First-principles data

r²SCAN+rVV10 predicts that melt-quenched amorphous Hf$_{0.31}$Nb$_{0.25}$W$_{0.23}$Zr$_{0.21}$O$_{2.35}$ (remark: a learned potential made the glass; the cells have voids) has a density d of 6.21 g/cc.

DFT-PBEsol predicts that PdRuNb$_6$ (space group Pm$\bar{3}$, cubic) has a ρ$_{calc}$ of 9.47 g/cc, a formation energy with respect to competing phases of 19 meV/atom and a DOS(E$_F$) of 0.86 per eV per atom.

DFT-r2SCAN gives SnSc$_2$Te (space group R$\bar{3}$m, rhombohedral) a ρ$_{calc}$ of 5.41 g/cc, a formation energy with respect to competing phases of 38 meV/atom, a cohesive energy per atom of 4.39 eV/atom and a DOS(E$_F$) of 0.19 per eV per atom.

DFT-r2SCAN gives AuTi$_2$Mg (space group P2$_1$, monoclinic) a ρ$_{calc}$ of 7.43 g/cc, a formation energy with respect to competing phases of 70 meV/atom, a cohesive energy per atom of 3.96 eV/atom and a DOS(E$_F$) of 0.67 per eV per atom.

r²SCAN+rVV10 predicts that amorphous Ge48Te37S15 (remark: a learned potential made the glass) has a volumetric mass density of 5.090 g/cc, a Young modulus of 30.550 GPa, an average atomic coordination of 2.943, a bond length (mean) of 2.626 Å and an E$_{form}$ of -0.007 eV/atom.

DFT-r2SCAN gives VCrGe2 (space group Fm-3m) a ρ$_{calc}$ of 6.73 g/cc, a formation energy with respect to competing phases of 158 meV/atom, a cohesive energy per atom of 3.99 eV/atom and a DOS(E$_F$) of 0.41 per eV per atom.

DFT-r2SCAN gives Ti3HgC2 (space group P63/mmc) a ρ$_{calc}$ of 7.73 g/cc, a cohesive energy per atom of 5.77 eV/atom and a DOS(E$_F$) of 0.338 per eV per atom.

DFT-r2SCAN predicts that W2CuSn (space group Pm) has a ρ$_{calc}$ of 12.44 g/cc, a formation energy with respect to competing phases of 85 meV/atom, a cohesive energy per atom of 5.69 eV/atom and a DOS(E$_F$) of 0.30 per eV per atom.

DFT-r2SCAN predicts that Nb$_{12}$N$_{13}$ (space group I$\bar{4}$m2, tetragonal) has a ρ$_{calc}$ of 8.03 g/cc, a formation energy with respect to competing phases of 30 meV/atom, a cohesive energy per atom of 6.86 eV/atom and a DOS(E$_F$) of 0.22 per eV per atom.

DFT-HSE06 gives rock-salt zinc oxide (-0.75% uniaxial strain parallel to [001]) a ρ$_{calc}$ of 6.934 g/cc, a nearest-neighbor distance averaged over all atoms of 2.121 Å, a distance from oxygen to the closest atom in its first coordination shell of 2.121 Å, a d$_{max}$ from O to its first coordination shell of 2.143 Å and an average transverse strain of 0.289 %. As measured, unstrained ZnO (rock salt, Fm-3m) has a density of 6.91 g/cm³.

DFT-r2SCAN gives TiZrMgSc (space group P4mm, tetragonal) a ρ$_{calc}$ of 3.95 g/cc.

DFT-r2SCAN predicts that silica (space group C2/m, monoclinic) has a ρ$_{calc}$ of 1.81 g/cc. Measurements on SiO2 (amorphous, fused quartz glass) find a density of 2.2 g/cm³ (293 K).

DFT-r2SCAN predicts that NbTi$_4$N$_5$ (space group C2/m, monoclinic) has a ρ$_{calc}$ of 6.05 g/cc, a formation energy with respect to competing phases of 41 meV/atom, a cohesive energy per atom of 6.68 eV/atom and a DOS(E$_F$) of 0.41 per eV per atom.

DFT-HSE06 predicts that Tl2LiTiCl6 (space group P-3m1) has a ρ$_{calc}$ of 4.179 g/cc, a nearest-neighbor distance averaged over all atoms of 2.617 Å, a unit-cell edge length a of 7.120 Å, a c-axis length of 6.121 Å and a ⟨d$_{NN}$⟩ (Tl site, 9-fold coordination) of 3.493 Å.

DFT-r2SCAN predicts that ordered Ni$_3$Zn$_{0.5}$Cd$_{0.5}$ (space group P$\bar{6}$m2, hexagonal) has a ρ$_{calc}$ of 9.239 g/cc, a nearest-neighbor distance averaged over all atoms of 2.492 Å, a unit-cell edge length a of 5.157 Å, a c-axis length of 4.136 Å and a ⟨d$_{NN}$⟩ (Cd site, 12-fold coordination) of 2.591 Å.

r²SCAN+rVV10 gives Sn$_3$GaMnAg$_7$Te$_4$Se$_8$ (space group P1, triclinic) a ρ$_{calc}$ of 5.91 g/cc, a formation energy with respect to competing phases of 63 meV/atom and a cohesive energy per atom of 3.23 eV/atom.

DFT-PBEsol predicts that Ga$_4$Pt$_7$Co$_2$Li$_3$ (space group P4/nmm, tetragonal) has a ρ$_{calc}$ of 14.04 g/cc, a formation energy with respect to competing phases of 31 meV/atom and a DOS(E$_F$) of 0.44 per eV per atom.

DFT-r2SCAN gives Pd2Pt3Se5 (space group P-43m) a ρ$_{calc}$ of 9.96 g/cc, a formation energy with respect to competing phases of 91 meV/atom, a cohesive energy per atom of 4.09 eV/atom and a DOS(E$_F$) of 0.60 per eV per atom.

DFT-r2SCAN gives CaB$_2$C$_{14}$ (space group Pm, monoclinic) a ρ$_{calc}$ of 2.18 g/cc, a formation energy with respect to competing phases of 43 meV/atom and a cohesive energy per atom of 7.21 eV/atom.

r²SCAN+rVV10 gives melt-quenched amorphous Al$_{0.46}$B$_{0.38}$Zr$_{0.16}$O$_{1.58}$ (remark: a learned potential made the glass) a volumetric mass density of 3.285 g/cc, a Young modulus of 117.757 GPa, a mean cationic coordination number ⟨CN⟩ of 4.417, a bond length (mean) of 1.783 Å and an E$_{form}$ of -3.033 eV/atom.

DFT-r2SCAN predicts that perovskite-type RbNbO3 (space group Amm2) has a ρ$_{calc}$ of 5.45 g/cc and a cohesive energy per atom of 5.84 eV/atom.

r²SCAN+rVV10 predicts that cubic ruthenium diselenide has a ρ$_{calc}$ of 8.16 g/cc and a cohesive energy per atom of 4.58 eV/atom. Experimentally, it has a density of 8.25 g/cm³ (pyrite) and a cohesive energy of 4.59 eV per atom (heats of formation).

r²SCAN+U predicts that La3WO7 (space group P21/m) has a ρ$_{calc}$ of 7.24 g/cc.

DFT-r2SCAN gives AlFe$_{14}$Mn (space group Cmmm, orthorhombic) a ρ$_{calc}$ of 7.50 g/cc.

r²SCAN+rVV10 predicts that amorphous As22Te66Se12 (remark: a learned potential made the glass) has a volumetric mass density of 5.435 g/cc, a Young modulus of 19.891 GPa, an average atomic coordination of 2.367, a bond length (mean) of 2.696 Å and an E$_{form}$ of 0.097 eV/atom.

r²SCAN+rVV10 gives melt-quenched amorphous Si$_{0.62}$B$_{0.31}$Al$_{0.07}$O$_{1.81}$ (remark: a learned potential made the glass) a density d of 2.17 g/cc.

DFT-r2SCAN predicts that InBaSr$_2$ (space group P4mm, tetragonal) has a ρ$_{calc}$ of 3.746 g/cc, a nearest-neighbor distance averaged over all atoms of 3.720 Å, a unit-cell edge length a of 4.244 Å, a c-axis length of 10.52 Å and a ⟨d$_{NN}$⟩ (In site, 8-fold coordination) of 3.577 Å.

r²SCAN+U+rVV10 predicts that BiCo2GaO5 (space group Pca21) has a ρ$_{calc}$ of 6.82 g/cc and a formation energy with respect to competing phases of 55 meV/atom.

DFT-r2SCAN gives a-Co$_{0.69}$B$_{0.16}$Fe$_{0.15}$ (remark: a learned potential made the glass) a density d of 8.27 g/cc.

DFT-r2SCAN gives CaRhSi2 (space group Cmcm) (remark: elastically unstable) a ρ$_{calc}$ of 4.55 g/cc.

DFT-r2SCAN predicts that Zr$_3$C$_2$As$_2$ (space group P6$_3$/mmc, hexagonal) has a ρ$_{calc}$ of 6.50 g/cc, a formation energy with respect to competing phases of 242 meV/atom, a cohesive energy per atom of 6.23 eV/atom and a DOS(E$_F$) of 0.41 per eV per atom.

r²SCAN+D3(BJ) gives C$_{10}$H$_8$As$_3$O$_6$V (space group C2, monoclinic) a ρ$_{calc}$ of 2.298 g/cc, a nearest-neighbor distance averaged over all atoms of 1.282 Å, a unit-cell edge length a of 10.05 Å, a lattice parameter b of 14.25 Å, a c-axis length of 6.526 Å and a β (conventional cell) of 129.4 degrees.